Simulation summary

Compound & Symmetry & Functional & Remark & Result \\
\hline
V4CrRh & Pmma & DFT (r2SCAN) & - & cell volume (72 atoms) 948.2 Å³ \\
Pd5InAs & P4/mmm & rVV10 & - & cell volume 119.7 Å³; number of atoms in the cell 7 \\
RaBON & R3c & r²SCAN+D4 & - & cell volume (hexagonal axes) 1186 Å³; number of formula units Z 18 \\
Y2PdZnO6 & R-3 & r²SCAN+rVV10 & - & cell volume (hexagonal axes, 30 atoms) 343.0 Å³ \\
HfO2 & C2/m & PET-OMat-S (machine-learned potential) & - & cell volume 351.7 Å³; number of formula units Z 8; volume per atom 14.66 Å³ \\
HgI2 & R-3m & r²SCAN+D4 & - & cell volume (hexagonal axes) 457.6 Å³; number of formula units Z 3; volume per atom 50.84 Å³ \\
Ca2PCl & R-3m & DFT (r2SCAN) & - & cell volume (hexagonal axes) 304.8 Å³; number of atoms in the cell 12 \\
GdNi2Ga3 & P6/mmm & DFT (r2SCAN) & - & cell volume (Z = 1) 93.18 Å³; volume per atom 15.53 Å³ \\
WAl & P6_3/mmc & SCAN & - & cell volume 60.44 Å³; number of atoms in the cell 4 \\
Hf5Ag & P4/mmm & DFT (PBEsol) & - & cell volume 124.0 Å³; number of atoms in the cell 6; volume per atom 20.67 Å³ \\
MnSb2 & Pnnm & hybrid DFT (HSE06) & doubtful: it relaxed to a cell whose proportions differ from the given one's by over 8% & cell volume (Z = 2) 153.5 Å³ \\
Pb2ErNbO6 & Fm-3m & MACE-MPA-0 (machine-learned potential) & - & cell volume 596.3 Å³; number of formula units Z 4; volume per atom 14.91 Å³ \\